tetragonal TaW<sub>7</sub> (P-4m2) by GFN1-xTB (tight binding) => unit cell volume 138.3 Å³, number of atoms in the cell 8, volume per atom 17.29 Å³
BBiO4 (I-4) by PET-OMat-S (machine-learned potential) => volume of the conventional unit cell (Z = 2) 175.9 Å³
LiCu2TaO4 (C2/c) by hybrid DFT (HSE06) => unit cell volume (32 atoms) 382.1 Å³
SrPCl (I4mm) by DFT-PBEsol => unit cell volume 169.7 Å³, number of formula units Z 2
orthorhombic Sn<sub>2</sub>HfO<sub>6</sub> (Pnnm) by DFT (r2SCAN) => cell volume 220.7 Å³, number of formula units Z 2
hexagonal Ga<sub>3</sub>PdCa<sub>3</sub>Ge<sub>2</sub> (P-62m) by MACE-MPA-0 (machine-learned potential) => volume of the conventional unit cell 188.5 Å³, number of atoms in the cell 9
monoclinic ZrHf<sub>2</sub>O (Cc) by hybrid DFT (HSE06) => unit cell volume 279.2 Å³, number of formula units Z 4
hexagonal ScRbS<sub>2</sub> (P6<sub>3</sub>/mmc) by DFT-PBEsol => volume of the unit cell (8 atoms) 187.4 Å³, volume per atom 23.42 Å³
monoclinic Zn<sub>2</sub>CdMgS<sub>4</sub> (Cm) by MACE-MPA-0 (machine-learned potential) => unit-cell volume 358.0 Å³, number of formula units Z 2
monoclinic Sn<sub>2</sub>Zn<sub>2</sub>Ag<sub>7</sub> (Cm) by DFT (r2SCAN) => unit cell volume 403.3 Å³, number of formula units Z 2
rhombohedral HgPb<sub>3</sub>Se<sub>2</sub>Te<sub>2</sub> (R-3m) by DFT-PBEsol => cell volume V (hexagonal axes, Z = 3) 700.6 Å³, volume per atom 29.19 Å³
MnCoNiIn (F-43m) by PET-OMat-S (machine-learned potential) => conventional cell volume 218.2 Å³, number of formula units Z 4